Calculated properties

r²SCAN+SOC predicts that Ca<sub>2</sub>LaSe<sub>3</sub> (Immm, No. 71) has a density of states within about 0.2 eV of the Fermi level of 0.349 states/eV per atom.
r²SCAN+rVV10 predicts that a Ta(110) [Im-3m]/Ir<sub>2</sub>Si(010) [Pnma] junction, fit 2 has a work of separation of 5.68 J/m², a shortest distance across of 2.51 Å and a contact potential of -0.153 eV.
r²SCAN with HSE06 band edges predicts that a Fe-on-Ga substitution in ordered Ga<sub>0.25</sub>Al<sub>0.75</sub>N (Pm, No. 6) (growth conditions most conducive to defect formation) has a formation energy with Fermi level in mid gap of 1.39 eV.
DFT-r2SCAN gives ScZn2Al (P4/mmm) a formation energy of -0.36 eV per atom.
rev-vdW-DF2 gives CoGa<sub>2</sub> (P4/mmm, No. 123) a lowest optical phonon at the zone centre (negative if imaginary) of 115.6 cm⁻¹.
DFT-r2SCAN gives BaRh<sub>2</sub>Zn<sub>5</sub> (Immm, No. 71) an interband ε2 (3 eV) of 6.3 and an interband ε2 (5 eV) of 5.4.
DFT-r2SCAN gives Mo3Cr3Si2 (R32) a states at the Fermi level of 0.53 per eV per atom.
r²SCAN with HSE06 band edges predicts that interstitial W in wurtzite AlN (P63mc) (remark: further charges may be stable) has a zero phonon line (hole capture at charge +1) of 3.02 eV, a relaxation energy (hole capture at charge +1) of 0.65 eV, a mean phonon energy (hole capture at charge +1) of 87 meV, a classical barrier to nonradiative capture (hole capture at charge +1) of 2.16 eV, an emission peak if radiative (hole capture at charge +1) of 2.37 eV and an emission width at 300 K (hole capture at charge +1) of 0.58 eV.
DD-RSH-CAM predicts that a Cl-on-O substitution in cristobalite-type BPO<sub>4</sub> has a transition level above valence band (+1/-1) of 7.55 eV and a transition level below conduction band (+1/-1) of 4.87 eV.
HSE06 + spin-orbit coupling predicts that conduction-band electrons in LuWO<sub>4</sub>Cl (P-1, No. 2) has a Seebeck coefficient at 300 K (doping 1e+18 per cm³) of -559 μV/K, a Seebeck coefficient at 300 K (doping 1e+19 per cm³) of -362 μV/K, a Seebeck coefficient at 300 K (doping 1e+20 per cm³) of -176 μV/K and a Seebeck coefficient at 300 K (doping 1e+21 per cm³) of -59 μV/K.
rSCAN predicts that ScAgCd<sub>2</sub> (Fm-3m, No. 225) has a volume of 19.7 Å³ per atom.
DFT-HSE06 predicts that Li<sub>3</sub>Ni<sub>2</sub>Fe<sub>2</sub>O<sub>8</sub> (P-1, No. 2) has a sizes of the largest moments within atomic spheres (Fe) of 4.01 μB, a sizes of the largest moments within atomic spheres (Ni) of 1.69 μB and a sizes of the largest moments within atomic spheres (O) of 0.16 μB.